Calculated properties

When LiNdBe2H8 [P-3, no. 147] is calculated with r²SCAN, the conduction-band density-of-states effective mass is 1.6 m_0, the Nc at 300 K is 5e+19 cm^-3, the energy of the next conduction band above the lowest one is 0.00 eV, the effective mass of a hole (m*h) is 1.0 m_0, the density-of-states mass md* for holes is 3.8 m_0 and the Nv at 300 K is 1.9e+20 cm^-3.
When Sr14Fe14O39 [P1, no. 1] is calculated with r2SCAN+U, the conduction-band density-of-states effective mass is 3.5 m_0, the Nc at 300 K is 1.6e+20 cm^-3, the ΔE to next CB (same spin) is 0.15 eV, the effective mass of a hole (m*h) is 5.2 m_0, the density-of-states mass md* for holes is 3.8 m_0 and the Nv at 300 K is 1.9e+20 cm^-3.